Q: What does at 0 K, r²SCAN give for Be₂MgSe₃ [Cc, #9]?
A: The largest clamped electro-optic coefficient is 0.75 pm/V, the maximum ratio of clamped n³r to the dielectric constant in the field direction is 1.12 pm/V and the maximum clamped electro-optic figure of merit n³r is 8.79 pm/V.